Simulation summary

At the DFT (r2SCAN) level, O6TeY2 [P21/c, no. 14] (at 300 kelvin) shows a frequency below which heat is carried in 100 nm grains (50%) of 71 cm-1 and a frequency below which heat is carried in 100 nm grains (90%) of 245 cm-1.
At the r2SCAN+rVV10 level, VRuBi [P4/nmm] shows a states at the Fermi level of 0.58 per eV per atom.
At the r2SCAN+D4 level, O6Sb2U [C2/m, no. 12] shows a formation energy of -2.28 eV/atom.
According to DFT (r2SCAN), lithium orthotellurate [R-3, no. 148] has a highest mode slope of 4.9 cm-1/GPa, a highest mode Gruneisen parameter of 0.35 and a bulk modulus of 51 GPa.
At the revTPSS level, B2O10Pb4S [P21/c, no. 14] shows a formation energy of -1.62 eV/atom.
According to hybrid DFT (HSE06), the (01-11) surface of trigonal Se [P3121] (ending in half a plane of Se over Se and Se, from the bulk band edges) has a surface ionization energy of 5.42 eV. As measured, Se (P3121) has a surface ionisation energy of 6 eV (photoemission threshold).
At the DFT (r2SCAN) level, BeMgP4Sn2 [I-4, no. 82] shows a highest polar longitudinal frequency of 532 cm-1.
According to DFT (PBEsol), the (001) face of Ga2Ni8Sb [C2/m, no. 12] (10.9-Å-thick slab) has a density of states within about 0.2 eV of the Fermi level of 0.909 states/eV per atom.